DFT results

According to PBE+U, Ni₄ZnO₇ in C2/c has a cell volume V (Z = 4) of 591.4 Å³ and a volume per atom of 12.32 Å³.

According to PBE0, InCs₂Br₅ in I4mm has a cell volume V of 694.1 Å³ and a number of atoms in the cell of 16.

According to DFT (r2SCAN), Re₃CsO₆F₁₀ in P1̄ has a cell volume V of 672.8 Å³ and a number of atoms in the cell of 40.

At the BLYP level, Cs2PdH4 in P42/mnm shows a cell volume V of 377.2 Å³ and a number of atoms in the cell of 14.

According to rigid-ion Morse (force field), ZnMgSiGeO₆ in R3 has a cell volume V (hexagonal axes) of 284.8 Å³ and a number of formula units Z of 3.

At the MACE-MPA-0 (machine-learned potential) level, barium cuprate (BaCuO₂) in Pmma shows a cell volume V of 130.5 Å³ and a number of atoms in the cell of 8.

According to PET-MAD-S 1.6 (machine-learned potential), Ge2CSi5 in Pm has a cell volume V (Z = 1) of 143.0 Å³.

At the mBEEF level, TiS in P-6m2 shows a cell volume V of 29.53 Å³ and a number of atoms in the cell of 2.